1. VCoCuAl in No. 216: r²SCAN absorption cross section per unit volume of a small sphere in water from 400 to 700 nm 11 μm²/μm³, absorption cross section per unit volume of a small sphere in water from 700 to 1350 nm 4.8 μm²/μm³
2. Sr2RhN2 in No. 139: r²SCAN absorption cross section per unit volume of a small sphere in water from 400 to 700 nm 13 μm²/μm³, absorption cross section per unit volume of a small sphere in water from 700 to 1350 nm 4.3 μm²/μm³
3. Mg5Ag3 in I4/mcm: r²SCAN absorption cross section per unit volume of a small sphere in water from 400 to 700 nm 7.7 μm²/μm³, absorption cross section per unit volume of a small sphere in water from 700 to 1350 nm 1.7 μm²/μm³
4. Sc3MgO in No. 47: r²SCAN absorption cross section per unit volume of a small sphere in water from 400 to 700 nm 26 μm²/μm³, absorption cross section per unit volume of a small sphere in water from 700 to 1350 nm 6.0 μm²/μm³
5. Ca2PtCu3Ge4 in P-4m2: r²SCAN absorption cross section per unit volume of a small sphere in water from 400 to 700 nm 28 μm²/μm³, absorption cross section per unit volume of a small sphere in water from 700 to 1350 nm 4.2 μm²/μm³
6. TaNb2Mo2 in No. 63: r²SCAN absorption cross section per unit volume of a small sphere in water from 400 to 700 nm 12 μm²/μm³, absorption cross section per unit volume of a small sphere in water from 700 to 1350 nm 4.2 μm²/μm³
7. CaLaAuSn in No. 216: r²SCAN absorption cross section per unit volume of a small sphere in water from 400 to 700 nm 19 μm²/μm³, absorption cross section per unit volume of a small sphere in water from 700 to 1350 nm 6.4 μm²/μm³
8. DyRhIn5 in No. 123: r²SCAN absorption cross section per unit volume of a small sphere in water from 400 to 700 nm 14 μm²/μm³, absorption cross section per unit volume of a small sphere in water from 700 to 1350 nm 5.0 μm²/μm³
9. SrCa2Mg2Ga2 in No. 166: r²SCAN absorption cross section per unit volume of a small sphere in water from 400 to 700 nm 20 μm²/μm³, absorption cross section per unit volume of a small sphere in water from 700 to 1350 nm 3.8 μm²/μm³
10. BaCaGa2Si2 in P63/mmc: r²SCAN absorption cross section per unit volume of a small sphere in water from 400 to 700 nm 11 μm²/μm³, absorption cross section per unit volume of a small sphere in water from 700 to 1350 nm 9.4 μm²/μm³
11. Nb4SiC2 in No. 63: r²SCAN absorption cross section per unit volume of a small sphere in water from 400 to 700 nm 13 μm²/μm³, absorption cross section per unit volume of a small sphere in water from 700 to 1350 nm 4.1 μm²/μm³
12. CoAl6Si2 in No. 189: r²SCAN absorption cross section per unit volume of a small sphere in water from 400 to 700 nm 6.2 μm²/μm³, absorption cross section per unit volume of a small sphere in water from 700 to 1350 nm 3.0 μm²/μm³
13. 1T-CoTe2: r²SCAN+rVV10 absorption cross section per unit volume of a small sphere in water from 400 to 700 nm 18 μm²/μm³, absorption cross section per unit volume of a small sphere in water from 700 to 1350 nm 6.4 μm²/μm³
14. YHf in No. 187: r²SCAN absorption cross section per unit volume of a small sphere in water from 400 to 700 nm 14 μm²/μm³, absorption cross section per unit volume of a small sphere in water from 700 to 1350 nm 5.5 μm²/μm³
15. YScTe2 in No. 164: r²SCAN+rVV10 absorption cross section per unit volume of a small sphere in water from 400 to 700 nm 19 μm²/μm³, absorption cross section per unit volume of a small sphere in water from 700 to 1350 nm 12 μm²/μm³
16. SrMgAl4 in No. 191: r²SCAN absorption cross section per unit volume of a small sphere in water from 400 to 700 nm 13 μm²/μm³, absorption cross section per unit volume of a small sphere in water from 700 to 1350 nm 5.0 μm²/μm³
17. Zn7Al in I4/mmm: r²SCAN absorption cross section per unit volume of a small sphere in water from 400 to 700 nm 7.5 μm²/μm³, absorption cross section per unit volume of a small sphere in water from 700 to 1350 nm 0.28 μm²/μm³
18. SrPd3Al5 in No. 63: r²SCAN absorption cross section per unit volume of a small sphere in water from 400 to 700 nm 26 μm²/μm³, absorption cross section per unit volume of a small sphere in water from 700 to 1350 nm 3.9 μm²/μm³
19. Sc2PdGa in Fm-3m: r²SCAN absorption cross section per unit volume of a small sphere in water from 400 to 700 nm 18 μm²/μm³, absorption cross section per unit volume of a small sphere in water from 700 to 1350 nm 12 μm²/μm³
20. YMgGa4 in No. 187: r²SCAN absorption cross section per unit volume of a small sphere in water from 400 to 700 nm 9.9 μm²/μm³, absorption cross section per unit volume of a small sphere in water from 700 to 1350 nm 2.9 μm²/μm³
21. Y3Ni7B2 in No. 194: r²SCAN absorption cross section per unit volume of a small sphere in water from 400 to 700 nm 16 μm²/μm³, absorption cross section per unit volume of a small sphere in water from 700 to 1350 nm 4.5 μm²/μm³
22. Hf2Ni5Cu2 in No. 12: r²SCAN absorption cross section per unit volume of a small sphere in water from 400 to 700 nm 15 μm²/μm³, absorption cross section per unit volume of a small sphere in water from 700 to 1350 nm 3.8 μm²/μm³
23. TaRhGa in No. 189: r²SCAN absorption cross section per unit volume of a small sphere in water from 400 to 700 nm 9.0 μm²/μm³, absorption cross section per unit volume of a small sphere in water from 700 to 1350 nm 3.1 μm²/μm³
24. VCrIrPt in Pmmm: r²SCAN absorption cross section per unit volume of a small sphere in water from 400 to 700 nm 7.3 μm²/μm³, absorption cross section per unit volume of a small sphere in water from 700 to 1350 nm 3.7 μm²/μm³
25. MgRuSi in I4mm: r²SCAN absorption cross section per unit volume of a small sphere in water from 400 to 700 nm 8.5 μm²/μm³, absorption cross section per unit volume of a small sphere in water from 700 to 1350 nm 1.5 μm²/μm³
26. TiAuSi2 in No. 63: r²SCAN absorption cross section per unit volume of a small sphere in water from 400 to 700 nm 11 μm²/μm³, absorption cross section per unit volume of a small sphere in water from 700 to 1350 nm 3.7 μm²/μm³
27. RuIrGa2 in No. 225: r²SCAN absorption cross section per unit volume of a small sphere in water from 400 to 700 nm 14 μm²/μm³, absorption cross section per unit volume of a small sphere in water from 700 to 1350 nm 12 μm²/μm³
28. TaW5Mo6 in No. 71: r²SCAN absorption cross section per unit volume of a small sphere in water from 400 to 700 nm 10 μm²/μm³, absorption cross section per unit volume of a small sphere in water from 700 to 1350 nm 4.2 μm²/μm³
29. La2YAu3 in No. 65: r²SCAN absorption cross section per unit volume of a small sphere in water from 400 to 700 nm 32 μm²/μm³, absorption cross section per unit volume of a small sphere in water from 700 to 1350 nm 6.5 μm²/μm³
30. Y2Pd4GaSi3 in No. 115: r²SCAN absorption cross section per unit volume of a small sphere in water from 400 to 700 nm 27 μm²/μm³, absorption cross section per unit volume of a small sphere in water from 700 to 1350 nm 6.5 μm²/μm³
31. ThNi4Cd in No. 216: r²SCAN absorption cross section per unit volume of a small sphere in water from 400 to 700 nm 15 μm²/μm³, absorption cross section per unit volume of a small sphere in water from 700 to 1350 nm 4.4 μm²/μm³
32. PdAuAl in No. 189: r²SCAN absorption cross section per unit volume of a small sphere in water from 400 to 700 nm 15 μm²/μm³, absorption cross section per unit volume of a small sphere in water from 700 to 1350 nm 5.0 μm²/μm³